Crystal; Symmetry; System; Theory; Remark; Result; observed
V₄NbZr; F-43m; uniaxial strain ε = -0.5% along [111]; rVV10; -; DOS within ~0.2 eV of EF 1.805 states/eV per atom; -
melt-quenched amorphous boron-carbon (28 at.% B and 72 at.% C, 2.901 g/cm3); -; -; r2SCAN+rVV10; a learned potential made the glass; "vibrational specific heat (harmonic, T = 100 K) 0.0907 J/g·K; vibrational specific heat (harmonic, T = 150 K) 0.236 J/g·K; vibrational specific heat (harmonic, T = 200 K) 0.418 J/g·K; vibrational specific heat (harmonic, T = 250 K) 0.612 J/g·K; vibrational specific heat (harmonic, T = 300 K) 0.800 J/g·K; vibrational specific heat (harmonic, T = 400 K) 1.12 J/g·K"; -
moissanite-6H (silicon carbide); -; C 1s core level; HSE06; -; binding energy relative to the valence band maximum 280.83 eV; -
MgCdSe2; P-4m2; -; PBEsol; -; "lowest optical phonon frequency at Γ (imaginary shown as negative) 39.40 cm⁻¹; mean clamped-ion dielectric constant 5.998; n∞ (orientational average) 2.449"; -
Y3HfAs4; Cmmm; -; r2SCAN; -; "interband contribution to ε2 at 3 eV 11; interband contribution to ε2 at 5 eV 10"; -
aragonite-type lead carbonate; -; copper interstitial defect (Cuᵢ); r2SCAN with HSE06 band edges; -; "unpaired electron number in the q = +3 state 0.00; unpaired electron number in the q = +2 state 1; unpaired electron number in the q = +1 state 0.00; unpaired electron number in the q = -1 state 0.00"; -
Cu₂DySi₂; I4/mmm; +2% strain along the [001] axis, no transverse cell relaxation; PBEsol; doubtful: the run may have ended in a false, metastable or unconverged electronic or spin state; "DOS within ~0.2 eV of EF 1.877 states/eV per atom; spin polarization near the Fermi level -86.21 %; largest local spin magnetic moment μ_spin 4.664 μ_B; E_strained − E_unstrained 18.34 meV atom⁻¹"; unstrained Cu2DySi2 (I4/mmm): ordered moment = 8.3 μB (for Dy)
strontium magnesium fluoride; Cmc2₁; substitutional aluminum on the magnesium site (AlMg); r2SCAN with HSE06 band edges; -; "unpaired electron number in the q = +1 state 0.00; unpaired electron number in the q = 0 state 1; unpaired electron number in the q = -1 state 0.00"; -
Ni₂DyP₂; I4/mmm; -; PBEsol; doubtful; DOS within ~0.4 eV of EF 1.456 states/eV per atom; -
SrAl₉ZrO₁₈B; P6₃/m; -; r2SCAN; -; formation energy from the elements -3.32 eV atom⁻¹; -
Cu₂Mg₅Y; Immm; -; r2SCAN; -; DOS(EF) 0.51 per eV per atom; -
Ni4(PO4)3; I-42d; -; r2SCAN+U; -; "3d orbital population per Ni atom (occupied states) 8.2; centre of gravity of the occupied Ni 3d states with respect to the Fermi energy -2.92 eV; 3p orbital population per P atom (occupied states) 1.0; centre of gravity of the occupied P 3p states with respect to the Fermi energy -5.90 eV; 2p orbital population per O atom (occupied states) 5.1; centre of gravity of the occupied O 2p states with respect to the Fermi energy -3.70 eV"; -
C20H28NiS6; P-1; -; r2SCAN+rVV10; -; "electron effective mass mn* (density of states) 4.1 m_0; effective density of states for electrons at T = 300 K 2.1e+20 cm^-3; ΔE to next CB 1.17 eV; mh 3.6 m_0; valence-band density-of-states effective mass 5.3 m_0; NV (300 K) 3.1e+20 cm^-3"; -
1T'-TaTe2; C2/m; -; r2SCAN+rVV10; -; "5d orbital population per Ta atom (occupied states) 4.1; centre of gravity of the occupied Ta 5d states with respect to the Fermi energy -2.56 eV; 5s orbital population per Te atom (occupied states) 1.8; centre of gravity of the occupied Te 5s states with respect to the Fermi energy -11.49 eV; 5p orbital population per Te atom (occupied states) 4.2; centre of gravity of the occupied Te 5p states with respect to the Fermi energy -3.20 eV"; -
Pd₈MgP₂; C2/m; -; r2SCAN; -; DOS(EF) 0.32 per eV per atom; -
BiMg₂BaSb; P3m1; -; r2SCAN+rVV10; -; "elastic stiffness constant C11 74.3 GPa; elastic stiffness constant C12 22.0 GPa; elastic stiffness constant C13 21.7 GPa; elastic stiffness constant C33 70.5 GPa; elastic stiffness constant C44 29.4 GPa; elastic stiffness constant C14 7.8 GPa"; -
Ti6C5F; C2/m; -; r2SCAN; -; "zz component of the F electric-field-gradient tensor in its principal axis system -0.79 ×10²¹ V/m²; EFG asymmetry parameter η at the F site 0.33"; -
HgMgTl₂I₆; R3; -; r2SCAN+rVV10; -; VBM-referenced center of mass of the occupied I 5p partial DOS -1.57 eV; -
TlRb₂NO₄; Imm2; -; r2SCAN+D3(BJ)-ATM; -; "lowest optical phonon frequency at Γ (imaginary shown as negative) 24.69 cm⁻¹; mean clamped-ion dielectric constant 3.450; n∞ (orientational average) 1.857"; -
Al₂Ga₃In₃As₈; Cm; substitutional silicon on the aluminum site (SiAl) (site 1 of 2), 1-in-6 replacement; LDA; -; calculated HOMO-LUMO gap 0.000 eV; -
Nb₃Sb/α-Ga₂O₃(11-20) Schottky junction; -; -; r2SCAN; -; interfacial energy σ -1.69 J m⁻²; -
NbRe2S4Se2; P3m1; -; r2SCAN+D3(BJ); -; "a-axis length 3.333 Å; lattice parameter c 18.75 Å; crystal density 6.918 g/cm³; mean nearest-neighbor separation 2.453 Å"; -
Mn₂LaSiC; Cmcm; -; r2SCAN; -; "5d orbital population per La atom (occupied states) 2.3; 4f orbital population per La atom (occupied states) 0.2; centre of gravity of the occupied La 4f states with respect to the Fermi energy -2.19 eV; 3d orbital population per Mn atom (occupied states) 5.6; centre of gravity of the occupied Mn 3d states with respect to the Fermi energy -2.79 eV; 3p orbital population per Si atom (occupied states) 3.2"; -
Ho₂SiAt₂; R-3m; -; HSE06; 4f levels left out; calculated direct gap Eg^dir 0.87 eV; -